Computed values

According to PBEsol, AuZnAs (space group P63mc) has an elastic stiffness constant C33 of 69.42 GPa, an elastic stiffness constant C44 of 15.49 GPa, a Poisson's ratio (Voigt–Reuss–Hill average) of 0.416, a v_L (polycrystal) of 3.205 km/s, a polycrystalline shear wave velocity of 1.216 km/s and a θ_D^el of 151.1 K.

At the RPA@r²SCAN level, cubic NbWMn2 (space group Fm-3m, cubic) shows a ΔE_f of 0.00 eV atom⁻¹.

At the r²SCAN shifted to the HSE06 gap level, monoclinic KEuBeF6 (space group P2_1/m, monoclinic) shows a refractive index at 589 nm in a direction 56° from the a axis of 1.41, an index of refraction at 589 nm for light polarized 33° from the c-axis of 1.42 and a refractive index at 589 nm for light polarized along b of 1.43.

According to r2SCAN, a self-trapped hole in AuInS (space group P21/c) (remark: no self-trapped carrier was found) has a self-trapping energy E_ST of 0.00 eV.

At the HSE06 level, monoclinic BiMnWO6 (space group Cc, monoclinic) shows a computed energy band gap of 2.64 eV.

According to HSE06, cubic Rb2B12H12 (space group Fm-3, cubic) has a computed lowest direct bandgap of 6.70 eV.

At the r2SCAN level, tetragonal SrZn2AlGe (space group I4mm, tetragonal) shows an interband contribution to ε_2 at 3 eV of 19 and an interband contribution to ε_2 at 5 eV of 5.2.

According to HSE06, Rb3Mg2Br7 (space group Cmmm) has a computed energy band gap of 4.49 eV.